Crystal, Symmetry, System, Theory, Remark, Result
Ga4AsPSb2, C2/m, 1/1 superlattice, LDA, -, DOS within ~0.4 eV of EF 0.437 states/eV per atom
Fe4Co3Ni9, R-3m, "Mo_Fe (next to 3 Co and 9 Ni), dopant: Mo, 25%", optB88-vdW, -, DOS within ~0.4 eV of EF 0.955 states/eV per atom; spin polarization near the Fermi level -34.07 %; total magnetic moment per cell 15.91 μB; largest local spin magnetic moment μ_spin 2.894 μB
NbMnFe, Imma, -, v2-sregTM, -, DOS within ~0.4 eV of EF 1.400 states/eV per atom
TaCo6Ti5, Cmmm, cell parameters taken from TaCo6Al5, r2SCAN, -, DOS within ~0.4 eV of EF 1.226 states/eV per atom
Ag4Cu2Sn2SOTe6, Cm, -, PBEsol, -, DOS within ~0.4 eV of EF 0.394 states/eV per atom
Ta2Sn2S7Se, P3m1, -, HSE06, -, DOS within ~0.4 eV of EF 0.256 states/eV per atom
TiCo4Au, F-43m, -, LDA, -, DOS within ~0.4 eV of EF 1.354 states/eV per atom; spin polarization near the Fermi level -58.50 %; largest local spin magnetic moment μ_spin 1.253 μB
EuCd2, Imma, -, r2SCAN, -, DOS within ~0.4 eV of EF 1.850 states/eV per atom; spin polarization near the Fermi level 71.61 %; largest local spin magnetic moment μ_spin 6.534 μB
Ti2CSi, P63/mmc, "Ga_Si, dopant: Ga, 25%", HSE06, -, DOS within ~0.4 eV of EF 0.289 states/eV per atom
Zr2TaNi4Si4, Imm2, -, r2SCAN, -, DOS within ~0.4 eV of EF 0.446 states/eV per atom
In2CuMnS4, I-42m, "Zn_In, 1-in-8 replacement", HSE06, "doubtful: the cells may differ in a second way, such as a distortion that only some of them made, so their differences needn't come from the stated change", DOS within ~0.4 eV of EF 0.110 states/eV per atom; spin polarization near the Fermi level -20.97 %; total magnetic moment per cell 19.66 μB
Ta5V5Cu2, Pmma, 2/2 superlattice, HSE06, -, DOS within ~0.4 eV of EF 0.854 states/eV per atom
La2O, P4/mmm, "N substituting for O, 1 in 8", PBEsol, -, DOS within ~0.4 eV of EF 0.879 states/eV per atom
TaNb2MoS8, Pmm2, pressure: 1.5 GPa, HSE06+D3(BJ), -, DOS within ~0.4 eV of EF 0.374 states/eV per atom
Ru4CuPtAl6, C2/m, -, LDA, -, DOS within ~0.4 eV of EF 0.214 states/eV per atom
Zr2HfNbSi4Bi4, I4mm, -, MS0, -, DOS within ~0.4 eV of EF 0.375 states/eV per atom
In3GaNP2As, Pm, -, optB88-vdW, -, DOS within ~0.4 eV of EF 0.047 states/eV per atom
SrCaCuO2F2, Cmcm, -, r2SCAN+rVV10, -, DOS within ~0.4 eV of EF 0.102 states/eV per atom
NiP (nickel monophosphide), Pnma, cell parameters taken from RuP, PBEsol, -, DOS within ~0.4 eV of EF 0.579 states/eV per atom
MoPdCoNiGe2, P4mm, 2/2 superlattice, PBEsol, "doubtful: the average over energy may be far from the value at the Fermi level itself, and can even change the other way", DOS within ~0.4 eV of EF 0.900 states/eV per atom
TiNi2Si2, I4/mmm, "Al substituting for Si, 5.56% Al", SCAN+rVV10, -, DOS within ~0.4 eV of EF 0.658 states/eV per atom
Sr3PdSn3Bi2, P31m, "neutral Sn_Bi, supercell size: 27 atoms", rSCAN, -, DOS within ~0.4 eV of EF 0.439 states/eV per atom
β-yttrium trialuminide, -, -, MS-B86bl, -, DOS within ~0.4 eV of EF 0.337 states/eV per atom
ordered Ta0.5Nb0.5S2, P-3m1, (0001) plane strained biaxially by -1%, LDA, -, DOS within ~0.4 eV of EF 0.670 states/eV per atom
Ni5Cu4In2Sb, P3m1, -, LDA, -, DOS within ~0.4 eV of EF 0.663 states/eV per atom
YIrSi3, I4mm, "Ga_Si (5-fold site), 1-in-15 replacement", r2SCAN+D3(BJ)+SOC, -, DOS within ~0.4 eV of EF 0.256 states/eV per atom
PdCo7Ge4, P-3m1, -, HISS, -, DOS within ~0.4 eV of EF 0.428 states/eV per atom
Ca2Ni3GaSi4, P-4m2, -, r2SCAN, -, DOS within ~0.4 eV of EF 0.382 states/eV per atom
ZrFeCo4, F-43m, "neutral Fe-on-Co antisite, 24-atom cell", r2SCAN, -, DOS within ~0.4 eV of EF 0.900 states/eV per atom; spin polarization near the Fermi level -56.45 %; total magnetic moment per cell 35.34 μB; largest local spin magnetic moment μ_spin 3.103 μB
Ca2Pt3AgGe4, P-4m2, "neutral Pt_Ge (site 1 of 3), supercell size: 30 atoms", HISS, -, DOS within ~0.4 eV of EF 0.369 states/eV per atom
BaPd2SnSb, P4/nmm, "neutral Sn vacancy, 30-atom cell", HSE06, -, DOS within ~0.4 eV of EF 0.487 states/eV per atom
Ge6Si5C5, Cm, pressure: 4 GPa, OFR2, -, DOS within ~0.4 eV of EF 0.218 states/eV per atom